We ran r²SCAN+rVV10 on the orthorhombic CaZrO3(100)/face-centered cubic Rh(100) interface (remark: an idealized interface; this method failed its lab check) and found that its high-frequency (clamped-ion) inverse interface capacitance is -1.2 m²/F and its added EOT (electronic response only) is -0.4 angstrom. We ran r²SCAN+rVV10 on the orthorhombic CaZrO3(010)/hexagonal WN(10-12) interface (remark: an idealized interface; this method failed its lab check) and found that its high-frequency (clamped-ion) inverse interface capacitance is -2.0 m²/F and its added EOT (electronic response only) is -0.7 angstrom. We ran r²SCAN+rVV10 on the t-ZrO2(100) (distorted by relaxation)/face-centered cubic Au(110) interface (remark: an idealized interface; this method failed its lab check) and found that its high-frequency (clamped-ion) inverse interface capacitance is 2.4 m²/F and its added EOT (electronic response only) is 0.8 angstrom.